When lithium orthoplumbate in No. 215 is calculated with r2SCANh, the net magnetic moment per f.u. is 0.00 μB. When AgNiRh₅ in No. 160 is calculated with DFT (PBEsol), the net magnetic moment per f.u. is 0.46 μB.